Simulation summary

1. trigonal Mo₂CrRuN₄ (P3m1, #156): r²SCAN DOS near E_F (about ±0.2 eV) 0.622 states/eV per atom
2. YAg2In2 (I4/mmm): GGA-PBEsol DOS near E_F (about ±0.2 eV) 0.479 states/eV per atom, second-order elastic constant C11 70.57 GPa, second-order elastic constant C12 98.98 GPa, second-order elastic constant C13 67.66 GPa, second-order elastic constant C33 116.0 GPa, second-order elastic constant C44 25.09 GPa
3. Sr4Ag (I4/m), (001) surface, 4.0 Å film: r²SCAN (remark: doubtful) DOS near E_F (about ±0.2 eV) 0.697 states/eV per atom
4. tetragonal La₄Ag₃Au (P4/mmm, #123): GGA-PBEsol DOS near E_F (about ±0.2 eV) 1.079 states/eV per atom
5. Cu2NiGeS4 (I-4): r²SCAN+rVV10 DOS near E_F (about ±0.2 eV) 0.744 states/eV per atom
6. orthorhombic HfZrCoNi (Amm2, #38): rev-vdW-DF2 DOS near E_F (about ±0.2 eV) 0.798 states/eV per atom, Fermi-surface average of v_F 3.052 10⁵ m/s
7. tetragonal Fe₄PtAl₅ (P4/mmm, #123): GGA-PBEsol DOS near E_F (about ±0.2 eV) 0.850 states/eV per atom, spin polarisation near the Fermi level -55.56 %, largest atomic spin magnetic moment 0.777 μ_B, E_MCA (positive: easy axis, negative: easy plane) 0.013 meV atom⁻¹, MAE density (easy axis if positive) 0.167 MJ/m³, local orbital moment on the most magnetic species 0.033 μ_B
8. cubic MgCoIrSn (F-43m, #216), on the lattice of MgRuIrSn: LDA DOS near E_F (about ±0.2 eV) 0.557 states/eV per atom, Fermi-surface average of v_F 3.305 10⁵ m/s, spin polarisation near the Fermi level 24.43 %, largest atomic spin magnetic moment 0.241 μ_B
9. trigonal Ca₃Ag₂ (P-3m1, #164): optPBE-vdW DOS near E_F (about ±0.2 eV) 0.832 states/eV per atom
10. cubic AuCuSb (F-43m, #216): GGA-PBEsol DOS near E_F (about ±0.2 eV) 0.331 states/eV per atom, Fermi-surface average of v_F 9.560 10⁵ m/s
11. monoclinic MnPSe₄ (C2/m, #12), 2D sheet, 1 layer: HSE12s DOS near E_F (about ±0.2 eV) 0.336 states/eV per atom, spin polarisation near the Fermi level 13.08 %, largest atomic spin magnetic moment 3.899 μ_B
12. tetragonal CoAu₄Mg₃ (I4/mmm, #139): GGA-PBEsol DOS near E_F (about ±0.2 eV) 0.658 states/eV per atom, spin polarisation near the Fermi level -55.35 %, largest atomic spin magnetic moment 1.591 μ_B